Simulation summary

m-ZrO2, Y_Zr center by HSE (remark: shallow levels aren't counted) → lowest stable net charge -1 e
In3Te2 in R-3m, No. 166, (01-15) surface by RPBE (remark: relaxed again to a volume 13% larger than its try's) → CO adsorption energy (RPBE) -0.02 eV, COOH adsorption energy (RPBE) 0.26 eV, E_ads(CO) − E_ads(COOH) (RPBE) -0.28 eV
wurtzite BP by G0W0 from r²SCAN → calculated direct QP gap (G₀W₀+SOC) 3.80 eV, calculated G0W0+SOC direct–fundamental gap difference 1.89 eV
MgHfRuRh in F-43m, No. 216 by r²SCAN → small-sphere absorption in water over the 400–700 nm range 18 μm²/μm³, small-sphere absorption in water over the 700–1350 nm range 6.3 μm²/μm³
LaCuO3 in Pbcm, No. 57, T = 600 K by r²SCAN → lattice component of thermal conductivity (κ_l) 4.5 W/mK, k_L (no isotope scattering) 4.6 W/mK, polycrystalline lattice thermal conductivity (100 nm grain size) 3.1 W/mK, lattice thermal diffusivity α_L 1.6 mm²/s, constant-volume volumetric heat capacity ρc_v 2.79 MJ/(m³ K), heat-capacity-weighted anharmonic linewidth-to-frequency ratio in percent 3.4
Sc4In3N7 in I4/mmm, No. 139, I4/mmm-ordered, unlike-pair fraction 19% by HSE → calculated E_g (direct) 1.291 eV, energy relative to the I4mm ordering -13.37 meV atom⁻¹
BiTeSe3 in P2_1/m, No. 11 by r²SCAN with spin–orbit coupling (remark: The undoped crystal's own electrons and holes change the coefficient by 10 μV/K or more up to 10²¹ per cm³ at 300 K, up to 10²¹ at 600 K and up to 10²¹ at 900 K, and the second set's often at heavier doping and lower temperature too. Those values, of which some even have their sign reversed, hang on the overlap, and on giving electrons and holes the same relaxation time. r2SCAN can close a real gap. HSE06 gives these bands no gap) → intrinsic S at T = 300 K (DOS scattering model) 10 μV K⁻¹, intrinsic S at T = 600 K (DOS scattering model) 10 μV K⁻¹, intrinsic S at T = 900 K (DOS scattering model) 9 μV K⁻¹
Mo0.75W0.25Se2/MoSe2 van der Waals heterostructure by HSE06 with r²SCAN's spin-orbit shift → calculated energy gap of MoSe2 1.795 eV, calculated energy gap of Mo0.75W0.25Se2 1.776 eV